Crystal & Space group & Theory & Result \\
\hline
rhombohedral Al$_2$CCl$_2$ & R$\bar{3}$m & r2SCAN+rVV10 & density 2.69 g/cm³; energy above competing phases 206 meV/atom; cohesive energy 4.45 eV/atom \\
orthorhombic Pt$_4$Si & Cmmm & r²SCAN & density 17.23 g/cm³; energy above competing phases 7 meV/atom; cohesive energy 5.95 eV/atom; states at Fermi level 0.49 per eV per atom \\